Calculated properties

[r²SCAN] BaZn2AlGa4 (Immm): unit-cell volume (16 atoms) = 320.1 Å³
[HSE] Ga2SSeTe (Cm): unit-cell volume = 269.3 Å³, number of atoms in the cell = 10
[r2SCAN+U] barium manganese carbonate (R-3): unit-cell volume (hexagonal axes) = 389.4 Å³, number of atoms in the cell = 30, volume per atom = 12.98 Å³
[GGA-PBEsol] Mo2PtCo (Pmm2): unit-cell volume = 55.19 Å³, number of formula units Z = 1
[HSE] CuTiGe (I4/mmm): unit-cell volume (12 atoms) = 174.1 Å³
[r²SCAN] Ba2CuAu (P63/mmc): unit-cell volume = 306.7 Å³, number of atoms in the cell = 8
[r²SCAN] V3Fe4 (R-3): unit-cell volume (hexagonal axes, 42 atoms) = 525.0 Å³
[GGA-PBEsol] Ga2S3 (Cm): unit-cell volume (20 atoms) = 470.6 Å³, volume per atom = 23.53 Å³
[GGA-PBEsol] SiGeP2O (P21): unit-cell volume (Z = 2) = 185.1 Å³
[PBE+SOC] STO (P4mm): unit-cell volume = 61.43 Å³, number of formula units Z = 1
[r²SCAN] LiCu2Ge (Fm-3m): unit-cell volume = 198.6 Å³, number of formula units Z = 4
[r²SCAN] K2Al2Sb2O7 (P-3m1): unit-cell volume (Z = 1) = 222.7 Å³
[GGA-PBEsol] In4AlP4As (I-4m2): unit-cell volume = 496.2 Å³, number of atoms in the cell = 20
[MACE-MPA-0 (machine-learned potential)] Nb2Sn (Fmmm): unit-cell volume = 233.0 Å³, number of atoms in the cell = 12
[r²SCAN] Mg2CdZnO4 (I-42m): unit-cell volume = 204.8 Å³, number of formula units Z = 2
[GGA-PBEsol] Ga7P3AsSb3 (R3m): unit-cell volume (hexagonal axes, 42 atoms) = 1007 Å³